First-principles data

C<sub>6</sub>H<sub>11</sub>I<sub>3</sub>N<sub>2</sub>O in P2<sub>1</sub>/c, monoclinic was studied in r2SCAN, where its calculated E<sub>gap</sub> equals 2.28 eV. Within r²SCAN+rVV10, Ag<sub>3</sub>VS<sub>4</sub> (silver vanadium sulfide) in P-43m, cubic is found to have an E<sub>hull</sub> of 58 meV per atom, a cohesion energy of 3.76 eV per atom and a ρ<sub>calc</sub> of 4.02 g cm⁻³. Within PBEsol+DMFT at 600 K, Ga<sub>2</sub>VO<sub>4</sub> (gallium vanadium oxide) in P4<sub>1</sub>22, tetragonal (double counting: following, bands: pbesol, kelvin: 600) is found to have a smaller of the magnetic-ion shares of the valence and conduction band edge states in DMFT, taken as 0 when no gap exists or a wide band sets it of 0.00 %. Within PBEsol, ordered Cs<sub>0.75</sub>Rb<sub>0.25</sub>PbI<sub>3</sub> in Pm, monoclinic is found to have an average electron effective mass of 0.49 m_0.